trigonal AlSnSbO6 (space group P-31c), N_O center | r2SCAN with HSE06 band edges (remark: further charges may be stable) | (3+/2+) thermodynamic transition level above the valence band edge: 0.33 eV | (3+/2+) thermodynamic transition level below the conduction band edge: 3.23 eV | (2+/0) thermodynamic transition level above the valence band edge: 1.22 eV | (2+/0) thermodynamic transition level below the conduction band edge: 2.35 eV | (0/−) thermodynamic transition level above the valence band edge: 3.03 eV | (0/−) thermodynamic transition level below the conduction band edge: 0.53 eV
sillenite-type Bi12GeO20, Sn_Bi center | r2SCAN with HSE06 band edges | (+/−) thermodynamic transition level above the valence band edge: 2.06 eV | (+/−) thermodynamic transition level below the conduction band edge: 1.56 eV
orthorhombic PtOF2 (space group Pca2_1), Cl_O center | HSE06 (remark: further charges may be stable) | (+/0) thermodynamic transition level above the valence band edge: 1.62 eV | (+/0) thermodynamic transition level below the conduction band edge: 0.79 eV
BiSb3Se6 (space group P21/m), Sn on Bi's site | r2SCAN+rVV10 with HSE06 band edges | (0/−) thermodynamic transition level above the valence band edge: 0.00 eV | (0/−) thermodynamic transition level below the conduction band edge: 0.83 eV
tetragonal LaOF, Sm_La center | r2SCAN with HSE06 band edges (remark: 4f levels left out) | (0/−) thermodynamic transition level above the valence band edge: 5.54 eV | (0/−) thermodynamic transition level below the conduction band edge: 0.83 eV
hexagonal Y2O2S, N_O center | HSE06 | (2+/+) thermodynamic transition level above the valence band edge: 0.77 eV | (2+/+) thermodynamic transition level below the conduction band edge: 3.37 eV | (+/0) thermodynamic transition level above the valence band edge: 0.89 eV | (+/0) thermodynamic transition level below the conduction band edge: 3.25 eV | (0/−) thermodynamic transition level above the valence band edge: 1.13 eV | (0/−) thermodynamic transition level below the conduction band edge: 3.01 eV
rhombohedral InAlAs2 (space group R3m), Si_Al center | r2SCAN+rVV10 with HSE06 band edges | (+/0) thermodynamic transition level above the valence band edge: 1.37 eV | (+/0) thermodynamic transition level below the conduction band edge: 0.01 eV
GaN, (Fe_Ga–C_Ga) defect complex | r²SCAN | (2+/+) thermodynamic transition level above the valence band edge: 0.13 eV | (+/0) thermodynamic transition level above the valence band edge: 1.71 eV
calcium-ferrite-type CaCo2O4, C_O center, direct coordinates 0.3 0.25 0.85, Wyckoff symbol 4c | r2SCAN with HSE06 band edges (remark: further charges may be stable) | (0/−) thermodynamic transition level above the valence band edge: 2.63 eV | (0/−) thermodynamic transition level below the conduction band edge: 0.93 eV
triclinic InGa7O12 (space group P-1), In_i center | r2SCAN with HSE06 band edges (remark: further charges may be stable) | (+/0) thermodynamic transition level above the valence band edge: 3.90 eV | (+/0) thermodynamic transition level below the conduction band edge: 0.03 eV
Sr2GaTaO6 (space group I4/m), Ta vacancy | r2SCAN with HSE06 band edges | (3+/2+) thermodynamic transition level above the valence band edge: 1.13 eV | (3+/2+) thermodynamic transition level below the conduction band edge: 4.54 eV | (0/−) thermodynamic transition level above the valence band edge: 1.70 eV | (0/−) thermodynamic transition level below the conduction band edge: 3.96 eV | (−/4−) thermodynamic transition level above the valence band edge: 1.93 eV | (−/4−) thermodynamic transition level below the conduction band edge: 3.74 eV
cubic Ni2Sc2O7 (space group Fd-3m), Fe_Ni center | r2SCAN with HSE06 band edges (remark: further charges may be stable) | (+/0) thermodynamic transition level above the valence band edge: 1.21 eV | (+/0) thermodynamic transition level below the conduction band edge: 0.79 eV